Simulation summary

formula & space group & functional & remark & result \\
\hline
Pt2FeGa & I4/mmm & r²SCAN & - & maximum local magnetic moment 3.23 μB; saturation magnetisation μ_0M_s 0.71 T; absolute spin polarisation at the Fermi level 35 %; energy change from FM to the most stable non-FM ordering 33 meV per magnetic atom \\
rhombohedral KTcF6 & R-3 & r²SCAN & - & maximum local magnetic moment 1.08 μB; saturation magnetisation μ_0M_s 0.20 T; energy change from FM to the most stable non-FM ordering 0.0 meV per magnetic atom \\
rhombohedral Ni3ReO6 & R3 & r²SCAN+rVV10 & - & maximum local magnetic moment 1.54 μB; saturation magnetisation μ_0M_s 0.12 T; absolute spin polarisation at the Fermi level 100 %; energy change from FM to the most stable non-FM ordering -18.4 meV per magnetic atom \\
monoclinic RuIrSi2 & P21 & r²SCAN & - & maximum local magnetic moment 0.41 μB; saturation magnetisation μ_0M_s 0.16 T; absolute spin polarisation at the Fermi level 13 %; energy change from FM to the most stable non-FM ordering 0.0 meV per magnetic atom \\
triclinic Cu2Mn3F10 & P-1 & r²SCAN+U & - & maximum local magnetic moment 4.18 μB; saturation magnetisation μ_0M_s 0.83 T; energy change from FM to the most stable non-FM ordering -63 meV per magnetic atom \\
tetragonal Mn5Ni6Cu4Sb5 & I-4 & r²SCAN & - & maximum local magnetic moment 3.91 μB; saturation magnetisation μ_0M_s 0.88 T; absolute spin polarisation at the Fermi level 2 %; energy change from FM to the most stable non-FM ordering 36 meV per magnetic atom \\
rhombohedral Cs3Mn2GeCl9 & R3m & r²SCAN+rVV10 & - & maximum local magnetic moment 4.41 μB; saturation magnetisation μ_0M_s 0.00 T; energy change from FM to the most stable non-FM ordering -19 meV per magnetic atom \\
tetragonal La2TcFeSi2 & P-4m2 & r²SCAN+rVV10 & the magnetic order is undecided & maximum local magnetic moment 2.44 μB; saturation magnetisation μ_0M_s 0.18 T; absolute spin polarisation at the Fermi level 34 %; energy change from FM to the most stable non-FM ordering 4 meV per magnetic atom \\
trigonal CsVMoCl6 & P3m1 & GGA-PBE & - & maximum local magnetic moment 2.03 μB; saturation magnetisation μ_0M_s 0.00 T \\
rhombohedral La2H3 & R-3m & r²SCAN+rVV10 & - & maximum local magnetic moment 0.19 μB; saturation magnetisation μ_0M_s 0.00 T; absolute spin polarisation at the Fermi level 0.0 %; energy change from FM to the most stable non-FM ordering -15.3 meV per magnetic atom \\
tetragonal CeCo2P2 & I4/mmm & r²SCAN & - & maximum local magnetic moment 1.05 μB; saturation magnetisation μ_0M_s 0.00 T; absolute spin polarisation at the Fermi level 0.0 % \\
orthorhombic CoSeI & Pmmn & r²SCAN+rVV10 & the magnetic order is undecided & maximum local magnetic moment 0.22 μB; saturation magnetisation μ_0M_s 0.01 T; absolute spin polarisation at the Fermi level 30 %; energy change from FM to the most stable non-FM ordering 1 meV per magnetic atom \\